G0W0 with spin-orbit coupling run on K1 Na1 Te1 in Pnma, #62 finished: theoretical E_gap = 3.71 eV
r2SCAN+U run on Co1 H1 Mn2 O6 in Pmn2_1, #31 finished: net magnetization = 0.00 Bohr magnetons per atom